{"compound": "trigonal CsAgTcBr6", "space_group": "P312", "method": "r²SCAN+rVV10", "electron effective mass in the ab plane [m_0]": 4.5}
{"compound": "monoclinic Cd2P3Cl", "space_group": "C2/c", "method": "r2SCAN", "EFG tensor eigenvalue Vzz for Cd [×10²¹ V/m²]": -15.7, "EFG asymmetry (Cd)": 0.83, "EFG tensor eigenvalue Vzz for Cl [×10²¹ V/m²]": -6.56, "EFG asymmetry (Cl)": 0.01, "magnitude of e²qQ/h at the Cl site [MHz]": 13.0, "highest nuclear quadrupole resonance frequency of chlorine [MHz]": 6.48}
{"compound": "tetragonal Zr2CoPt9", "space_group": "P4/mmm", "method": "r2SCAN", "magnetic moment per atom [μ_B/atom]": 0.00}
{"compound": "Hf0.1Zr0.9O2", "space_group": "Pbca", "system": "random alloy", "method": "HSE06", "calculated band gap [eV]": 5.42}
{"compound": "FeMn4", "space_group": "I4/m", "system": "at 12 GPa", "method": "PBEsol+DMFT", "largest screened d-shell local moment in the paramagnetic phase [μB]": 0.504, "maximum equal-time d-shell moment [μB]": 2.064, "ratio of the quasiparticle effective mass to the band mass": 1.672}
{"compound": "hexagonal thorium dichloride (ThCl2)", "space_group": "P6_3/mmc", "method": "HSE06+D3", "calculated direct band gap [eV]": 1.38, "calculated Eg (with SOC) [eV]": 0.61, "mass per unit volume [g cm⁻³]": 6.35, "ΔE vs. competing phases [meV/atom]": 73}
{"compound": "Sc3Ag2Zn7", "space_group": "R-3m", "method": "r2SCAN", "ε′(633 nm)": -5.7, "imaginary part of the dielectric constant at a wavelength of 633 nm": 8.5}
{"compound": "tetragonal indium vanadate (InVO4)", "space_group": "I4_1/amd", "system": "hole carriers", "method": "HSE06 + spin-orbit coupling", "Seebeck coefficient at 900 K and a carrier concentration of 1e+18 cm⁻³ [uV/K]": 822, "Seebeck coefficient at 900 K and a carrier concentration of 1e+19 cm⁻³ [uV/K]": 624, "Seebeck coefficient at 900 K and a carrier concentration of 1e+20 cm⁻³ [uV/K]": 426, "Seebeck coefficient at 900 K and a carrier concentration of 1e+21 cm⁻³ [uV/K]": 236}
{"compound": "orthorhombic Rb2NaLiO2", "space_group": "Ibam", "method": "r²SCAN+rVV10 shifted to the HSE06 gap", "refractive index at 589 nm for light polarized along a": 1.80, "refractive index along the b axis at 589 nm": 1.81, "nc(589 nm)": 1.78}
{"compound": "cubic Zn4TeSe3", "space_group": "P-43m", "system": "Se-on-Te antisite (Se_Te), growth conditions most conducive to defect formation", "method": "r²SCAN+rVV10 with HSE06 band edges", "remark": "Its formation energy is below zero at every Fermi level, so either the crystal takes up this defect in bulk, or a competing phase that would limit it isn't listed", "midgap formation energy [eV]": -0.12}
{"compound": "amorphous La2O3", "system": "H on O's site, mean over sites", "method": "HSE06", "remark": "this method failed its lab check; a learned potential made the glass", "transition level ε(+1/0) measured from the VBM [eV]": 4.16, "transition level ε(+1/0) measured down from the CBM [eV]": 0.56}
{"compound": "monoclinic Na3Ce2YS6", "space_group": "C2/m", "method": "r2SCAN", "mean atomic volume [Å3/atom]": 24.2}
{"compound": "cubic Ni4AgIn", "space_group": "F-43m", "method": "r2SCAN", "remark": "metallic, and in good metals electrons carry most of the heat", "K/G": 2.83, "longitudinal elastic wave velocity (vl) [km/s]": 4.94, "transverse sound velocity [km/s]": 2.42, "mean acoustic wave velocity [km/s]": 2.72, "TD [K]": 344, "κ_min [W/mK]": 0.98}
{"compound": "SrSnIrO6", "space_group": "P-31c", "method": "r2SCAN", "bulk modulus B [GPa]": 98}
{"compound": "trigonal CsK2Ho(PO4)2", "space_group": "P-3m1", "system": "hole carriers", "method": "r²SCAN + spin-orbit coupling", "remark": "The holes are so heavy that they may hop rather than move in bands, which the calculation assumes", "Seebeck coefficient at 600 K and a carrier concentration of 1e+18 cm⁻³ [uV/K]": 843, "Seebeck coefficient at 600 K and a carrier concentration of 1e+19 cm⁻³ [uV/K]": 645, "Seebeck coefficient at 600 K and a carrier concentration of 1e+20 cm⁻³ [uV/K]": 446, "Seebeck coefficient at 600 K and a carrier concentration of 1e+21 cm⁻³ [uV/K]": 247}
{"compound": "Lu2MgSe4", "space_group": "Fd-3m", "method": "r²SCAN+rVV10", "EFG asymmetry (Se)": 0.00}